DFT results

Formula, Space group, Case, Method, Remark, Result, lab value
CeV2O5, Cmcm, -, r2SCAN, -, V/N 11.2 Å3/atom, -
MgPo (magnesium polonide), F-43m, -, r²SCAN+SOC, -, directionally averaged hole effective mass (harmonic mean) 0.176 m₀, -
NaZnSb, P4/nmm, -, "HSE06, intrinsic part, bands filled at 300 K", -, "intrinsic spin Hall conductivity calculated with HSE06 3 ħ/e S/cm; unconventional spin Hall conductivity (HSE06, spin polarisation along the spin flow) 20 ħ/e S/cm", -
CdGaSbS, R3m, -, r²SCAN+rVV10, -, vibrational Helmholtz energy A_vib at 50 K 29 meV atom⁻¹; vibrational Helmholtz energy A_vib at 100 K 23 meV atom⁻¹; vibrational Helmholtz energy A_vib at 298 K -33 meV atom⁻¹; vibrational Helmholtz energy A_vib at 600 K -179 meV atom⁻¹; vibrational Helmholtz energy A_vib at 1000 K -432 meV atom⁻¹, -
Rb₂AlH₂F₃, Cmmm, -, r2SCAN, -, energy above the convex hull 27 meV atom⁻¹; crystal binding energy relative to isolated atoms 3.77 eV per atom; volumetric mass density 2.96 g cm⁻³, -
Ag₂PbInBr₈, P2/m, -, r²SCAN+rVV10, -, magnetisation μ0M 0.025 T; spin polarization at the Fermi level -11 %, -
Ti₄Pd₄Zn, I4/mmm, -, PET-OMat-S (machine-learned potential), without LO-TO splitting, ω_max(Γ) 275 1/cm, -
K₄HgP₂, R-3m, -, HSE06, -, "theoretical smallest direct band-gap energy Eg,dir 1.77 eV; theoretical Eg^SOC 1.70 eV; theoretical direct band gap with SOC 1.75 eV", -
Pnma Pt2Ge3(100) on Pmc21 AlGaN2(010) [wurtzite (10-10)], -, -, r²SCAN+rVV10, this method failed a lab check: work of separation, work of separation W_sep 1.79 J/m^2, -
Rh₄Zn₂GaGe, P4/mmm, -, r2SCAN, -, N(EF) 0.17 per eV per atom, -
Pb₂O₃ (dilead trioxide), R-3c, -, r2SCAN, -, E_form -1.03 eV per atom, Pb2O3 (P21/c): formation enthalpy -491.7 kJ/mol (298 K)
TiCoCu, I4mm, at 5 gigapascals, PBEsol+DMFT, -, largest long-lived d-shell local moment in the paramagnetic state 0.403 μB; highest instantaneous on-site magnetic moment of the d electrons 1.621 μB; quasiparticle mass renormalisation 1.516, -